First-principles data

Ni4Ir3Al4Si4 (P-43m); r2SCAN; density: 8.92 g/cm³; cohesive energy: 5.42 eV/atom; states at Fermi level: 0.50 per eV per atom
Mg4In (I4/m), (110) facet; r2SCAN; work function: 3.89 eV
NbFe4Pt5 (P4/mmm); r2SCAN; field gradient Vzz (Nb): -2.43 ×10²¹ V/m²; field gradient's asymmetry (Nb): 0.00; quadrupole coupling size (Nb): 18.8 MHz; highest NQR line (Nb): 3.13 MHz
V2Pd8NiRu (C2/m), +1.6% [010] uniaxial strain; PET-OMat-S (machine-learned potential); lowest optical phonon at the zone centre (negative if imaginary): -65.37 cm⁻¹
Hf2Nb2Pd (I4/mmm); r2SCAN (remark: metallic, and in good metals electrons carry most of the heat); bulk over shear modulus: 2.69; longitudinal sound speed: 4.47 km/s; transverse sound speed: 2.23 km/s; mean sound speed: 2.50 km/s; Debye temperature: 281 K; minimum lattice thermal conductivity: 0.71 W/(m K)
NbNi2Al (P63/mmc), Cd replacing Al, 1 in every 8 substituted; HSE06 (remark: doubtful: it includes the strain energy of another functional's geometry); substitution energy: 2.13 eV
Rh8Ir2Pt (C2/m); r2SCAN; interband ε2 (0.5 eV): 177; interband ε2 (0.75 eV): 82; interband ε2 (1 eV): 60; interband ε2 (1.25 eV): 52; interband ε2 (1.5 eV): 46; interband ε2 (2 eV): 32
Ba4CaMn2MoO12 (R3m); r²SCAN+U; bulk modulus: 101 GPa